tetragonal Ca₂Rh₄PdAs₃ in P4̄m2 / r2SCAN meta-GGA / field gradient Vzz (Ca) -1.05 ×10²¹ V/m² / field gradient's asymmetry (Ca) 0.83 / quadrupole coupling size (Ca) 1.03 MHz / highest NQR line (Ca) 0.205 MHz
Y2ZrFe9 in R-3m / r2SCAN meta-GGA / field gradient Vzz (Y) -0.26 ×10²¹ V/m² / field gradient's asymmetry (Y) 0.00 / field gradient Vzz (Zr) 6.79 ×10²¹ V/m² / field gradient's asymmetry (Zr) 0.00 / quadrupole coupling size (Zr) 28.9 MHz / highest NQR line (Zr) 8.67 MHz
tetragonal KAc₂RuO₅ in P4/mbm / r2SCAN meta-GGA / field gradient Vzz (Ru) 14.5 ×10²¹ V/m² / field gradient's asymmetry (Ru) 0.21 / quadrupole coupling size (Ru) 161 MHz / highest NQR line (Ru) 47.9 MHz
orthorhombic Sr₂AgF₆ in Cmce / r2SCAN meta-GGA / field gradient Vzz (Ag) -9.29 ×10²¹ V/m² / field gradient's asymmetry (Ag) 0.18 / field gradient Vzz (Sr) -1.12 ×10²¹ V/m² / field gradient's asymmetry (Sr) 0.86 / quadrupole coupling size (Sr) 8.23 MHz / highest NQR line (Sr) 1.28 MHz
ScCrSi in Pnma / r2SCAN meta-GGA / field gradient Vzz (Sc) -0.68 ×10²¹ V/m² / field gradient's asymmetry (Sc) 0.21 / quadrupole coupling size (Sc) 3.62 MHz / highest NQR line (Sc) 0.771 MHz / field gradient Vzz (Cr) 0.75 ×10²¹ V/m² / field gradient's asymmetry (Cr) 0.54
monoclinic K₃LiTh₂O₆ in C2/m / r2SCAN meta-GGA / field gradient Vzz (Li) 0.08 ×10²¹ V/m² / field gradient's asymmetry (Li) 0.49 / quadrupole coupling size (Li) 0.077 MHz / highest NQR line (Li) 0.040 MHz / field gradient Vzz (Th) 40.3 ×10²¹ V/m² / field gradient's asymmetry (Th) 0.09
La2Ir3Si5 in Ibam / r2SCAN meta-GGA / field gradient Vzz (La) 5.11 ×10²¹ V/m² / field gradient's asymmetry (La) 0.67 / quadrupole coupling size (La) 25.4 MHz / highest NQR line (La) 5.20 MHz
orthorhombic Mg₁₄HfCu in Amm2 / r2SCAN meta-GGA / field gradient Vzz (Hf) 6.32 ×10²¹ V/m² / field gradient's asymmetry (Hf) 0.41 / quadrupole coupling size (Hf) 515 MHz / highest NQR line (Hf) 108 MHz / field gradient Vzz (Cu) -3.90 ×10²¹ V/m² / field gradient's asymmetry (Cu) 0.16
trigonal Eu₂MgH₆ in P3̄m1 / r2SCAN meta-GGA / field gradient Vzz (Eu) -9.90 ×10²¹ V/m² / field gradient's asymmetry (Eu) 0.00 / quadrupole coupling size (Eu) 216 MHz / highest NQR line (Eu) 64.9 MHz / field gradient Vzz (Mg) 1.12 ×10²¹ V/m² / field gradient's asymmetry (Mg) 0.00
FeWTe2 in P3m1 / r2SCAN+rVV10 / field gradient Vzz (Fe) 2.79 ×10²¹ V/m² / field gradient's asymmetry (Fe) 0.08 / field gradient Vzz (W) 8.70 ×10²¹ V/m² / field gradient's asymmetry (W) 0.01
K4SnAs2F14 in P-1 / r2SCAN meta-GGA / field gradient Vzz (Sn) 2.02 ×10²¹ V/m² / field gradient's asymmetry (Sn) 0.83 / field gradient Vzz (As) -22.8 ×10²¹ V/m² / field gradient's asymmetry (As) 0.33 / quadrupole coupling size (As) 171 MHz / highest NQR line (As) 87.1 MHz
triclinic Ag₃Zn₂Ga₃ in P1̄ / r2SCAN meta-GGA / field gradient Vzz (Zn) 3.74 ×10²¹ V/m² / field gradient's asymmetry (Zn) 0.21 / quadrupole coupling size (Zn) 11.0 MHz / highest NQR line (Zn) 3.28 MHz
orthorhombic Ru₅RhAl₆ in Cmmm / r2SCAN meta-GGA / field gradient Vzz (Rh) 1.49 ×10²¹ V/m² / field gradient's asymmetry (Rh) 0.43
HfZrCSb in P63mc / r2SCAN meta-GGA / field gradient Vzz (Hf) 6.72 ×10²¹ V/m² / field gradient's asymmetry (Hf) 0.00 / quadrupole coupling size (Hf) 548 MHz / highest NQR line (Hf) 117 MHz / field gradient Vzz (Zr) 2.49 ×10²¹ V/m² / field gradient's asymmetry (Zr) 0.00
monoclinic Li₂LaYTe₄ in P2/m / r2SCAN+rVV10 / field gradient Vzz (La) 1.01 ×10²¹ V/m² / field gradient's asymmetry (La) 0.57 / quadrupole coupling size (La) 5.04 MHz / highest NQR line (La) 1.04 MHz / field gradient Vzz (Y) -0.59 ×10²¹ V/m² / field gradient's asymmetry (Y) 0.33
Mg6AgGa3 in P21/m / r2SCAN meta-GGA / field gradient Vzz (Ag) 2.84 ×10²¹ V/m² / field gradient's asymmetry (Ag) 0.18